Calculated properties

Task: estimate the r2SCAN result for trigonal Al₃As₂Sb [P3m1].
Answer: unit-cell volume 150.0 Å³ and number of atoms in the cell 6

Task: estimate the PET-MAD-S 1.6 (machine-learned potential) result for orthorhombic InGaAsSb [Pmm2].
Answer: unit-cell volume 114.4 Å³ and number of formula units Z 1

Task: estimate the r2SCAN+rVV10 result for tetragonal RbCu₂Sb₂ [I4/mmm].
Answer: unit-cell volume (Z = 2) 236.2 Å³ and volume per atom 23.62 Å³

Task: estimate the r2SCAN-L result for W5Si3-type Cr₅Si₃.
Answer: unit-cell volume (32 atoms) 377.9 Å³

Task: estimate the PBE result for Mg2STe [P3m1].
Answer: unit-cell volume 113.2 Å³ and number of formula units Z 1

Q: What does r2SCAN give for orthorhombic BaNpO₄ [Pbcm]?
A: The unit-cell volume is 382.3 Å³ and the number of formula units Z is 4.

Task: estimate the HSE06 result for rhombohedral LiMgPt₃Si [R3m].
Answer: unit-cell volume (hexagonal axes) 280.9 Å³, number of formula units Z 3 and volume per atom 15.61 Å³

Task: estimate the r2SCAN result for Ta3Ru8Sn5 [C2/m].
Answer: unit-cell volume 521.6 Å³, number of atoms in the cell 32 and volume per atom 16.30 Å³

Task: estimate the LDA result for kesterite-type copper zinc germanium sulfide.
Answer: unit-cell volume 281.9 Å³ and number of formula units Z 2

Q: What does r2SCAN+rVV10 give for Cs2PdAu2 [Cmcm]?
A: The unit-cell volume is 649.0 Å³ and the number of formula units Z is 4.

Task: estimate the PBEsol result for monoclinic cadmium metatantalate [C2/m].
Answer: unit-cell volume 238.6 Å³ and number of formula units Z 2

Q: What does r2SCAN give for monoclinic Ca₄AuIn [P2₁/m]?
A: The unit-cell volume (12 atoms) is 370.8 Å³ and the volume per atom is 30.90 Å³.

Task: estimate the mBEEF result for orthorhombic W₃MoC₄ [Cmm2].
Answer: unit-cell volume 163.5 Å³ and number of atoms in the cell 16

Task: estimate the PBE result for B2 RhMg.
Answer: unit-cell volume 31.51 Å³ and number of formula units Z 1

Q: What does PET-OMat-S (machine-learned potential) give for half-Heusler YbPtSb?
A: The unit-cell volume (Z = 4) is 281.1 Å³.

Task: estimate the r2SCAN+rVV10 result for hexagonal NaBa₂NCl₂ [P6₃/mmc].
Answer: unit-cell volume 310.4 Å³ and number of atoms in the cell 12

Q: What does r2SCAN give for trigonal Li₂Nb₂Se₃S [P3m1]?
A: The unit-cell volume (8 atoms) is 141.4 Å³ and the volume per atom is 17.67 Å³.

Task: estimate the HSE06 result for rhombohedral Ca₂BC₃O₅N₃ [R3].
Answer: unit-cell volume (hexagonal axes, Z = 9) 1402 Å³

Task: estimate the PET-OMAD-S (machine-learned potential) result for zinc-blende gallium phosphide [F4̄3m].
Answer: unit-cell volume 160.8 Å³ and number of atoms in the cell 8

Q: What does B3PW91 give for cubic rubidium hexafluorotantalate [Fm3̄m]?
A: The unit-cell volume (32 atoms) is 870.0 Å³.

Task: estimate the HSE06 result for monoclinic In₅Al₃N₈ [Cm].
Answer: unit-cell volume 427.6 Å³, number of atoms in the cell 32 and volume per atom 13.36 Å³

Q: What does PET-MAD-S 1.6+D3(BJ) (machine-learned potential) give for trigonal Ga₁₂Te₉SeS₂ [P31m]?
A: The unit-cell volume (24 atoms) is 677.6 Å³.

Task: estimate the PBEsol result for Ru3O4 [Fd-3m].
Answer: unit-cell volume 622.2 Å³ and number of formula units Z 8

Task: estimate the r2SCAN result for hexagonal Au₅Ag [P6̄2m].
Answer: unit-cell volume (Z = 1) 105.1 Å³ and volume per atom 17.52 Å³